AgS2 (silver sulfide) (Pa-3, #205), (001) surface, 15.3 Å thick film by DFT-r2SCAN -> surface formation energy 0.31 J m⁻²
Nd2CuGa3 (Imm2), (103) surface by DFT-r2SCAN -> surface formation energy 1.23 J m⁻²
CaMg5Cu2 intermetallic (Immm, #71), (010) surface, 8.2 Å thick film by DFT-HSE06 (remark: doubtful: it includes the strain energy of another functional's geometry) -> surface formation energy 0.76 J m⁻²
PbZrO3 (Pbam), (011) surface, ending in O over O and O by DFT-r2SCAN -> surface formation energy 1.06 J m⁻²
SrGa4O7 (strontium gallium oxide) (C2/c, #15), (201) surface by r²SCAN+rVV10 -> surface formation energy 1.34 J m⁻²
Fe4Ti2O9 (iron titanium oxide) (Cc, #9), (100) surface by DFT-r2SCAN -> surface formation energy 1.18 J m⁻²
CuMnSbO6(110) slab (P42nm, #102), terminated by 3 O over Cu2Mn2Sb2O6 by r²SCAN+U -> surface formation energy 1.16 J m⁻²
Ba8Sr8ZrTi15O48 (I4mm), (100) surface by DFT-r2SCAN (remark: perhaps lowered by a distortion) -> surface formation energy 1.92 J m⁻²
TaSe2 (tantalum selenide) (R-3m, #166), (01-111) surface, terminated by Se over Se, Ta and Se by r²SCAN+rVV10 -> surface formation energy 0.36 J m⁻²
orthorhombic Ni3(AsO4)2(131) slab by r²SCAN+U+rVV10 -> surface formation energy 1.42 J m⁻²
Ga(NO2)(NO3)4(112) slab (I-4, #82) by r²SCAN+rVV10 (remark: perhaps lowered by a distortion) -> surface formation energy 0.18 J m⁻²
Ba2SrWO6 (barium strontium tungsten oxide) (C2/m, #12), (010) surface by DFT-r2SCAN -> surface formation energy 0.92 J m⁻²
TaRu3 intermetallic (R-3m, #166), (0001) surface, 15.4 Å thick film by DFT-r2SCAN -> surface formation energy 2.39 J m⁻²
HoErB8 (holmium erbium boride) (Cmmm, #65), (021) surface by r²SCAN+rVV10 -> surface formation energy 2.37 J m⁻²
InAl3As4 (indium aluminum arsenide) (P-43m, #215), (331) surface by DFT-r2SCAN (remark: may be polar) -> surface formation energy 0.95 J m⁻²
Ag2VO(P2O7) (P21/c, #14), (011) surface, terminated by Ag (out of Ag2O) over half a layer of O, half a layer of O, AgO (out of Ag2O) and O by r²SCAN+U -> surface formation energy 0.59 J m⁻²